{"compound": "monoclinic CuRhS2O8", "space_group": "C2/m", "method": "r2SCAN", "spin polarisation at the Fermi level [%]": -100}
{"compound": "monoclinic CeYbP2O8", "space_group": "C2", "method": "r2SCAN+U", "spin polarisation at the Fermi level [%]": 100}